tetragonal HgBeSe2 [P-4m2]; r2SCAN; strongest infrared line: 397 cm-1; strongest infrared line's intensity: 938 km/mol; total infrared intensity: 1513 km/mol; highest polar longitudinal frequency: 503 cm-1
rhombohedral barium carbonate [R3m]; r2SCAN; strongest infrared line: 1412 cm-1; strongest infrared line's intensity: 2855 km/mol; total infrared intensity: 3506 km/mol; highest polar longitudinal frequency: 1525 cm-1
Cs2KNiF6 [I4/mmm]; r²SCAN+U and HSE06; strongest infrared line: 448 cm-1; strongest infrared line's intensity: 706 km/mol; total infrared intensity: 1642 km/mol; highest polar longitudinal frequency: 642 cm-1
Li3AlF6 [Pna21]; r2SCAN; strongest infrared line: 574 cm-1; strongest infrared line's intensity: 342 km/mol; total infrared intensity: 3211 km/mol; highest polar longitudinal frequency: 737 cm-1
ZnTa2O6 [P321]; r2SCAN; strongest infrared line: 174 cm-1; strongest infrared line's intensity: 2775 km/mol; total infrared intensity: 13657 km/mol; highest polar longitudinal frequency: 842 cm-1
CaVSi2O6 [C2/c]; r²SCAN+U and HSE06; strongest infrared line: 868 cm-1; strongest infrared line's intensity: 1080 km/mol; total infrared intensity: 7032 km/mol; highest polar longitudinal frequency: 1138 cm-1
Zr2NiRuBi2 [I-42d]; r2SCAN; strongest infrared line: 207 cm-1; strongest infrared line's intensity: 902 km/mol; total infrared intensity: 2420 km/mol; highest polar longitudinal frequency: 240 cm-1
chalcopyrite ZnSiSb2; r²SCAN+rVV10 and r²SCAN; strongest infrared line: 346 cm-1; strongest infrared line's intensity: 82.4 km/mol; total infrared intensity: 254 km/mol; highest polar longitudinal frequency: 348 cm-1
monoclinic W6PCl17 [C2]; r²SCAN+U+rVV10 and PBEsol+U; strongest infrared line: 332 cm-1; strongest infrared line's intensity: 582 km/mol; total infrared intensity: 2750 km/mol; highest polar longitudinal frequency: 401 cm-1
trigonal Ca10(PO4)6Se [P-3]; r2SCAN; strongest infrared line: 1012 cm-1; strongest infrared line's intensity: 7364 km/mol; total infrared intensity: 26091 km/mol; highest polar longitudinal frequency: 1140 cm-1
rhombohedral RbGdS2 [R-3m]; r²SCAN+rVV10 and HSE06; strongest infrared line: 175 cm-1; strongest infrared line's intensity: 1124 km/mol; total infrared intensity: 1394 km/mol; highest polar longitudinal frequency: 293 cm-1
tetragonal NiTaO4 [I4_1md]; r²SCAN+U and HSE06; strongest infrared line: 405 cm-1; strongest infrared line's intensity: 1780 km/mol; total infrared intensity: 6533 km/mol; highest polar longitudinal frequency: 773 cm-1
AgFeV2O7 [P-1]; r²SCAN+U and HSE06; strongest infrared line: 741 cm-1; strongest infrared line's intensity: 2827 km/mol; total infrared intensity: 13921 km/mol; highest polar longitudinal frequency: 1046 cm-1
orthorhombic Ba2ZnP2 [Ibam]; r²SCAN+rVV10 and r²SCAN; strongest infrared line: 195 cm-1; strongest infrared line's intensity: 978 km/mol; total infrared intensity: 2715 km/mol; highest polar longitudinal frequency: 283 cm-1
rhombohedral Cd4TeSe3 [R3m]; r²SCAN+rVV10 and r²SCAN; strongest infrared line: 162 cm-1; strongest infrared line's intensity: 553 km/mol; total infrared intensity: 1214 km/mol; highest polar longitudinal frequency: 201 cm-1
Y2ZnSe4 spinel; r²SCAN+rVV10 and r²SCAN; strongest infrared line: 155 cm-1; strongest infrared line's intensity: 909 km/mol; total infrared intensity: 2219 km/mol; highest polar longitudinal frequency: 252 cm-1